VO2(B) [C2/m] by r²SCAN+U → plasma frequency 1.42 eV, root mean square (RMS) electron velocity on the Fermi surface 1.79 ×10⁵ m/s, interconnect figure of merit ρλ 50.9 ×10⁻¹⁶ Ω m², ω_p,min 0.24 eV, ħω_p (max) 2.38 eV, resistivity × MFP along the best axis 19.1 ×10⁻¹⁶ Ω m²